## ThSi2 (space group P6/mmm)
r2SCAN meta-GGA results
total magnetization: 0.00 μB per formula unit

## In2ZrBr6 (space group Fm-3m)
r2SCAN+rVV10 results
total magnetization: 0.00 μB per formula unit

## Be$_{4}$Pt$_{5}$Ti (space group No. 123)
r2SCAN meta-GGA results
total magnetization: 0.00 μB per formula unit

## CuAu-type NiPt
r2SCAN meta-GGA results
total magnetization: 1.29 μB per formula unit

## K$_{2}$LuS$_{4}$Sc (space group No. 13)
HSE06 hybrid DFT results
total magnetization: 0.00 μB per formula unit

## AlCuLaNi$_{3}$ (space group No. 10)
r2SCAN meta-GGA results
total magnetization: 0.00 μB per formula unit

## Cu$_{2}$MgS$_{2}$Se$_{2}$Si (space group No. 31)
r2SCAN meta-GGA results
total magnetization: 0.00 μB per formula unit

## K$_{4}$O$_{4}$Th (space group No. 12)
r2SCAN meta-GGA results
total magnetization: 0.00 μB per formula unit